Calculated properties

r2SCAN meta-GGA run on 2H-MoSe2 finished: electron effective mass m* = 0.74 m0; vs lab value: MoSe2 (P63/mmc): electron mass 0.8 m_e (monolayer)
r²SCAN+rVV10 run on trigonal Nb6InS8 (space group No. 147), wavelength: 633, thickness: 10 finished: smallest principal value of ħω_p = 0.60 eV, ratio of the second-largest to the largest principal plasma energy = 0.14, spectral width of the transparent region above the lowest plasmon frequency = 0.00 eV, reflectivity at 633 nm = 44 %, plasmonic figure of merit −ε′/ε″ at 633 nm = 0.00, CIELAB L* = 73